Computed values

Within r2SCAN, intermetallic Sc3PdAuIn3 [P-6] is found to have an interband ε2 at 3 eV of 13 and an interband ε2 at 5 eV of 8.5. intermetallic Au5In3 [Cmmm] was studied in r2SCAN, where its interband ε2 at 0.5 eV equals 125, its interband ε2 at 0.75 eV equals 51, its interband ε2 at 1 eV equals 31, its interband ε2 at 1.25 eV equals 24, its interband ε2 at 1.5 eV equals 21 and its interband ε2 at 2 eV equals 14. Within r2SCAN, La3Ni4P4O2 [I4/mmm] is found to have an interband ε2 at 3 eV of 6.0 and an interband ε2 at 5 eV of 5.8. Within r2SCAN, YMg2Au2 [P21/m] is found to have an interband ε2 at 3 eV of 8.4 and an interband ε2 at 5 eV of 5.6. Within r2SCAN, SrLaAl [P63/mmc] is found to have an interband ε2 at 3 eV of 9.3 and an interband ε2 at 5 eV of 7.3. Within r2SCAN, BaSrCu2Sn4 [Amm2] is found to have an interband ε2 at 0.5 eV of 37, an interband ε2 at 0.75 eV of 19, an interband ε2 at 1 eV of 17, an interband ε2 at 1.25 eV of 18, an interband ε2 at 1.5 eV of 14 and an interband ε2 at 2 eV of 16. BaCaPd10 [Pmmm] was studied in r2SCAN, where its interband ε2 at 3 eV equals 9.4 and its interband ε2 at 5 eV equals 5.3. intermetallic La2NiAu3Ga4 [P-4m2] was studied in r2SCAN, where its interband ε2 at 3 eV equals 9.4 and its interband ε2 at 5 eV equals 7.5. TiPtCu2 [P21/m] was studied in r2SCAN, where its interband ε2 at 3 eV equals 17 and its interband ε2 at 5 eV equals 8.2. the lanthanum indium germanide La5In2Ge [Pbam] was studied in r2SCAN, where its interband ε2 at 3 eV equals 12 and its interband ε2 at 5 eV equals 6.1. Within r2SCAN, La2Ir4Sb3As [P-4m2] is found to have an interband ε2 at 3 eV of 11 and an interband ε2 at 5 eV of 8.9. intermetallic Ta3VCr7Al [P3m1] was studied in r2SCAN, where its interband ε2 at 3 eV equals 23 and its interband ε2 at 5 eV equals 12. Within r2SCAN, the niobium boride Nb3B2 [P4/mbm] is found to have an interband ε2 at 0.5 eV of 39, an interband ε2 at 0.75 eV of 35, an interband ε2 at 1 eV of 37, an interband ε2 at 1.25 eV of 37, an interband ε2 at 1.5 eV of 30 and an interband ε2 at 2 eV of 24. intermetallic Ti5Zn2Sn [I4/mmm] was studied in r2SCAN, where its interband ε2 at 0.5 eV equals 46, its interband ε2 at 0.75 eV equals 47, its interband ε2 at 1 eV equals 41, its interband ε2 at 1.25 eV equals 28, its interband ε2 at 1.5 eV equals 24 and its interband ε2 at 2 eV equals 18. Within r2SCAN, the cobalt aluminum germanide Co6AlGe [P4/mmm] is found to have an interband ε2 at 0.5 eV of 34, an interband ε2 at 0.75 eV of 22, an interband ε2 at 1 eV of 14, an interband ε2 at 1.25 eV of 23, an interband ε2 at 1.5 eV of 23 and an interband ε2 at 2 eV of 21. intermetallic SrPt2CuGa [I-4m2] was studied in r2SCAN, where its interband ε2 at 0.5 eV equals 102, its interband ε2 at 0.75 eV equals 40, its interband ε2 at 1 eV equals 19, its interband ε2 at 1.25 eV equals 14, its interband ε2 at 1.5 eV equals 13 and its interband ε2 at 2 eV equals 15.